Computed values

1. LuCuS2 [Pnma, #62]: r²SCAN energy above hull 0.0 meV/atom, cohesive energy 5.09 eV/atom, density 6.38 g/cm³
2. SrHfN2 [I-42d]: r²SCAN energy above hull 75 meV/atom, cohesive energy 5.97 eV/atom, density 6.94 g/cm³, formation energy with spin-orbit coupling -1.542 eV/atom
3. KLiI2 [Cmcm, #63]: r2SCAN+rVV10 energy above hull 13 meV/atom, cohesive energy 2.88 eV/atom, density 3.41 g/cm³, formation energy with spin-orbit coupling -1.502 eV/atom
4. SrAl2S4 [Cccm, #66]: r²SCAN energy above hull 9 meV/atom, cohesive energy 4.66 eV/atom, density 2.70 g/cm³
5. LiTi2(AsO4)3 [R-3c, #167]: r²SCAN energy above hull 0.0 meV/atom, cohesive energy 5.08 eV/atom, density 3.58 g/cm³
6. Li2NpO3 [Cmmm]: r2SCAN+U energy above hull 27 meV/atom, density 6.56 g/cm³
7. Pb2HgCl6 [Pnnm, #58]: r2SCAN+rVV10 energy above hull 74 meV/atom, cohesive energy 2.83 eV/atom, density 5.01 g/cm³, formation energy with spin-orbit coupling -1.109 eV/atom
8. Cs3BaMg2F9 [P-3m1, #164]: r²SCAN energy above hull 44 meV/atom, cohesive energy 4.55 eV/atom, density 4.81 g/cm³
9. Li2EuGeO4 [I-42m]: r²SCAN energy above hull 27 meV/atom, cohesive energy 4.98 eV/atom, density 5.39 g/cm³
10. Ba2Fe(HP2O7)(P2O7) [P1]: r2SCAN+U energy above hull 0.0 meV/atom, density 3.99 g/cm³
11. AgCuSbO4 [Imma]: r2SCAN+U energy above hull 48 meV/atom, density 6.61 g/cm³, formation energy with spin-orbit coupling -1.063 eV/atom
12. Na2BaSiO4 [I-42m]: r²SCAN energy above hull 32 meV/atom, cohesive energy 5.20 eV/atom, density 4.07 g/cm³
13. Ho4Po3S4 [C2/m, #12]: r2SCAN+rVV10 (remark: 4f levels left out) energy above hull 0.0 meV/atom, density 7.73 g/cm³, formation energy with spin-orbit coupling -1.834 eV/atom
14. LaH3 [Fm-3m]: r²SCAN energy above hull 0.0 meV/atom, cohesive energy 3.41 eV/atom, density 5.45 g/cm³; vs expt.: density = 5.36 g/cm³ (face-centred cubic)
15. KPaOS2 [P4/mmm, #123]: r²SCAN energy above hull 0.0 meV/atom, cohesive energy 5.58 eV/atom, density 4.84 g/cm³, formation energy with spin-orbit coupling -2.398 eV/atom
16. K2Cd2TeSe2 [C2/m]: r2SCAN+rVV10 energy above hull 73 meV/atom, cohesive energy 2.71 eV/atom, density 4.25 g/cm³, formation energy with spin-orbit coupling -0.933 eV/atom
17. Ga3AsTeSe2 [Cm]: r2SCAN+rVV10 energy above hull 27 meV/atom, cohesive energy 3.39 eV/atom, density 5.31 g/cm³, formation energy with spin-orbit coupling -0.524 eV/atom
18. Rb4Pm3TmS8 [R-3m, #166]: r2SCAN+rVV10 energy above hull 6 meV/atom, density 4.46 g/cm³
19. BaSc2S4 [Pnma]: r²SCAN energy above hull 0.0 meV/atom, cohesive energy 5.44 eV/atom, density 3.69 g/cm³
20. Li2SrTiO4 [P3121, #152]: r²SCAN energy above hull 0.0 meV/atom, cohesive energy 5.55 eV/atom, density 3.60 g/cm³
21. Fe3At8 [C2/m, #12]: r2SCAN+rVV10 energy above hull 12 meV/atom, density 7.10 g/cm³, formation energy with spin-orbit coupling -0.011 eV/atom
22. YVNi2Sn2 [Pmn21]: r²SCAN energy above hull 43 meV/atom, cohesive energy 4.53 eV/atom, density 7.27 g/cm³, formation energy with spin-orbit coupling -0.426 eV/atom
23. ZnPtIrO6 [P-31c, #163]: r²SCAN energy above hull 95 meV/atom, cohesive energy 4.29 eV/atom, density 9.18 g/cm³, formation energy with spin-orbit coupling -0.833 eV/atom
24. Ba2ScF8 [C2/m, #12]: r²SCAN energy above hull 111 meV/atom, cohesive energy 5.15 eV/atom, density 4.72 g/cm³